Computed values

| Formula | Symmetry | Method | Result |
|---|---|---|---|
| Ti₂CdC MAX phase | - | DFT (PBEsol) | conventional cell volume (8 atoms) 116.3 Å³ |
| Ni₃Al₄ | C2/m | DFT (PBEsol) | volume of the conventional unit cell (Z = 2) 196.3 Å³; volume per atom 14.02 Å³ |
| CsPd₂F₅ | Imma | r²SCAN+rVV10 | cell volume V (Z = 4) 533.4 Å³; volume per atom 16.67 Å³ |
| HfPd₅ | P2/m | r²SCAN+SOC | volume of the conventional unit cell 93.28 Å³; number of formula units Z 1; volume per atom 15.55 Å³ |
| Fe₃CoNi₂ | C2/m | DFT (PBE) | unit-cell volume (Z = 2) 135.7 Å³ |
| AuPO₄ | I-4 | DFT (PBEsol) | conventional cell volume (Z = 2) 150.5 Å³; volume per atom 12.54 Å³ |
| Ag₂CdGeTe₂Se₂ | C2 | r2SCAN meta-GGA | volume of the unit cell (16 atoms) 466.2 Å³; volume per atom 29.14 Å³ |
| Sr₂MnReSb₄ | I-4m2 | PET-OMat-S (machine-learned potential) | unit-cell volume 430.1 Å³; number of formula units Z 2; volume per atom 26.88 Å³ |